Calculated properties

[MACE-MPA-0 (machine-learned potential)] spinel copper(II) gallate: volume of the conventional unit cell (56 atoms) = 600.2 Å³, volume per atom = 10.72 Å³